DFT results

| Crystal | Space group | System | Functional | Volume [Å³ per atom] |
|---|---|---|---|---|
| hexagonal MgNaAt3 | P6_3/mmc | at 3 GPa | GAM | 38.2 |
| Pb5SnS5Te | P3m1 | -3% biaxial strain in the (11-20) plane | r²SCAN+rVV10 | 27.2 |
| MgAg2Au9 | P4/mmm | - | DFT (r2SCAN) | 17.4 |
| orthorhombic Ga3CaSr | Cmcm | - | DFT (r2SCAN) | 26.0 |
| tetragonal AuAgSrGe2 | I-4m2 | - | DFT (PBEsol) | 20.8 |
| monoclinic SnGeSSe | P2/m | - | MACE-MPA-0 (machine-learned potential) | 23.9 |
| tetragonal AlGa4P5 | I-4m2 | - | DFT (PBEsol) | 20.2 |
| Ca0.246Mg0.754O | Fm-3m | random substitutional alloy | DFT (r2SCAN) | 10.5 |